formula  space group  theory  result
YInSe3  R3c, No. 161  BEEF-vdW  unit-cell volume (hexagonal axes) 858.3 Å³; number of formula units Z 6
Bi2SeS2  Pm, No. 6  PBE+D3(BJ)  unit-cell volume (Z = 2) 264.4 Å³
C4H10N2O2  Pnma, No. 62  rVV10  unit-cell volume 676.5 Å³; number of atoms in the cell 72
CdHg2ZnTe4  R3m, No. 160  DFT (r2SCAN)  unit-cell volume (hexagonal axes, 24 atoms) 808.8 Å³
LiBiSSe  R3m, No. 160  SCAN+rVV10  unit-cell volume (hexagonal axes, Z = 3) 268.7 Å³
MoCo  Pmma, No. 51  DFT (PBEsol)  unit-cell volume 49.87 Å³; number of atoms in the cell 4
GeVCl4  I212121, No. 24  r2SCAN+U  unit-cell volume (24 atoms) 632.2 Å³
Ga3P2Sb  Imm2, No. 44  PET-OMat-S (machine-learned potential)  unit-cell volume 282.9 Å³; number of atoms in the cell 12; volume per atom 23.58 Å³
WPt  P4/nmm, No. 129  HSEsol  unit-cell volume 60.30 Å³; number of formula units Z 2; volume per atom 15.08 Å³
S3O8  P1, No. 1  r2SCAN+rVV10  unit-cell volume 150.6 Å³; number of atoms in the cell 11
HfZrGeSiO8  I-4, No. 82  DFT (PBEsol)  unit-cell volume 240.9 Å³; number of formula units Z 2
Ni2Al3  I4/mmm, No. 139  DFT (r2SCAN)  unit-cell volume (10 atoms) 124.7 Å³; volume per atom 12.47 Å³